DFT results

orthorhombic Sn₂Rh₂Mg₇ [Immm] / DFT (r2SCAN) / Poisson coefficient 0.32 / ρ 4.74 g cm⁻³ / bulk modulus 62.9 GPa